DFT results

According to r2SCAN, CuZr2N3 (R3m) has a cell volume per atom of 14.4 Å³ per atom.

At the HSE06 level, Rb2AgFeCl6 (Fm-3m) shows a calculated band gap Eg of 2.05 eV.

At the r2SCAN level, La4Mg (I4/mmm) shows a lightness in the CIE L*a*b* color space of 84, an a* (CIELAB colour) of -1, a CIELAB b* of -2 and a C*ab of 2.

According to PET-OMat-S (machine-learned potential), TaRu2 (Cmmm) has a lowest zone-center optical phonon frequency (negative if imaginary) of 90.90 cm⁻¹.

According to r2SCAN, FrNa2NbO4 (I-42m) has a Nb 4d orbital occupancy per atom of 2.8, an occupied Nb 4d band center relative to the valence band maximum of -2.39 eV, an O 2p orbital occupancy per atom of 5.0 and an occupied O 2p band center relative to the valence band maximum of -1.29 eV.

According to rigid-ion Morse (force field), SrMgO2 (P3121) has a lowest zone-center optical phonon frequency (negative if imaginary) of 32.41 cm⁻¹.

At the HSE06 level, Re substituting for Ti in melt-quenched amorphous titanium-oxygen (33.3 at.% Ti and 66.7 at.% O) (site-averaged) (remark: this method missed its lab check; a learned potential made the glass) shows an unrelaxed charge transition level from E_VBM, +1 → +2 in the +1 geometry of 1.63 eV, a vertical CTL (+1 → +2) depth from the CBM of 2.61 eV, an unrelaxed charge transition level from E_VBM, 0 → +1 in the 0 geometry of 2.01 eV and a vertical CTL (0 → +1) depth from the CBM of 2.23 eV.

At the r2SCAN level, Pd2Cu5Zn (Pbam) shows a mean Bader effective charge QB of Pd of -0.44 e, a mean Bader effective charge QB of Cu of 0.10 e and a mean Bader effective charge QB of Zn of 0.40 e.